Computed values

r²SCAN run on tetragonal lithium magnesium aluminum sulfide (LiMg2AlS4) in I-42m, No. 121 finished: net moment = 0.00 μB/formula unit
HSE06+D3 run on triclinic CrP2N5 in P-1, No. 2 finished: magnetic moment per formula unit = 0.00 μB
r²SCAN+U run on monoclinic Li4Ni3Mn(PO4)4 in Pm, No. 6 finished: net magnetic moment = 3.00 μB/formula unit
r²SCAN run on Sr8PbY3Cu8Nb4O32 in Immm finished: magnetic moment = 0.00 μB per formula unit
r²SCAN run on tetragonal intermetallic VMnIr6 in P4/mmm, No. 123 finished: total spin moment = 3.01 μB/formula unit
r²SCAN run on monoclinic rubidium actinium fluoride (Rb3AcF6) in P21/c, No. 14 finished: total spin moment = 0.00 μB/formula unit
r²SCAN run on triclinic lanthanum gallium aluminum nitride (La2Ga3AlN6) in P1, No. 1 finished: net moment = 0.00 μB per formula unit
r²SCAN run on orthorhombic lithium cobalt gallium oxide (LiCo2Ga3O8) in Pmna, No. 53 finished: net magnetic moment per formula unit = 0.00 μB
r²SCAN run on Na2FeH5 in Cm finished: magnetic moment per formula unit = 0.00 μB
r²SCAN run on FeRh3 in P63/mmc finished: magnetic moment per formula unit = 0.00 μB
r²SCAN run on Ti3Fe9Ge4 in Pm-3m finished: total spin moment = 2.02 μB per formula unit
r²SCAN+rVV10 run on tetragonal Be2TeSe in P41212, No. 92 finished: total spin moment = 0.00 μB/formula unit
r²SCAN run on rhombohedral scandium indium oxide (ScInO3) in R-3, No. 148 finished: total spin moment = 0.00 μB/formula unit
r²SCAN+rVV10 run on K5LaBi4Te10 in I41/a finished: total magnetic moment = 0.00 μB per formula unit
r²SCAN run on hexagonal Gd2O2S in P-3m1 (remark: other calculations of this phase find no net moment) finished: magnetic moment = 14.0 μB per formula unit
r²SCAN run on AlB2-type ScB2 in P6/mmm finished: magnetic moment = 0.00 μB/formula unit
r²SCAN run on cubic lutetium indium carbide (Lu3InC) in Pm-3m, No. 221 finished: magnetic moment = 0.00 μB/formula unit
r²SCAN run on tetragonal intermetallic Mn3Rh in I4/mmm, No. 139 finished: net moment = 0.2 μB/formula unit
r²SCAN+rVV10 run on monoclinic thallium lanthanum selenide (TlLaSe3) in P21/m, No. 11 finished: total spin moment = 0.00 μB/formula unit
r²SCAN+rVV10 run on monoclinic Mo2(OH)Cl5 in Pm, No. 6 finished: total magnetic moment per formula unit = 0.00 μB
r²SCAN+U+rVV10 run on BeV2F12 in P21 finished: net moment per formula unit = 0.00 μB
HSE run on orthorhombic zirconium iron hydride (ZrFeH) in Pmma, No. 51 (remark: another spin order may be lower) finished: net magnetic moment = 1.05 μB/formula unit
r²SCAN+rVV10 run on LiLaYTiO5Cl in P4/nmm finished: net magnetic moment per formula unit = 0.00 μB
r²SCAN+rVV10 run on Cs2AgNp3S8 in P1 finished: net magnetic moment = 8.00 μB per formula unit
r²SCAN run on Co24Ni5 in I-43m finished: net moment = 46.90 μB/formula unit
optB88-vdW run on NiPd5 in Cmmm finished: magnetic moment = 1.85 μB/formula unit
r²SCAN run on orthorhombic rubidium cobalt oxide (Rb3CoO2) in Pnma, No. 62 finished: total magnetic moment per formula unit = 0.00 μB
v2-sregTM run on tetragonal intermetallic Mn3Co4Ga in P4/mmm, No. 123 finished: net magnetic moment = 12.03 μB per formula unit
GGA-PBE run on monoclinic cesium indium selenide (CsInSe2) in C2/c, No. 15 finished: magnetic moment = 0.00 μB/formula unit
HISS run on CoIr3Pt8 in C2/m (remark: another spin order may be lower) finished: total magnetic moment = 10.89 μB per formula unit
r²SCAN run on tetragonal silver tungsten sulfide (Ag2WS4) in I-42m, No. 121 finished: net magnetic moment = 0.00 μB/formula unit
r²SCAN run on Zr3Sb2Se in Immm finished: net magnetic moment = 0.00 μB/formula unit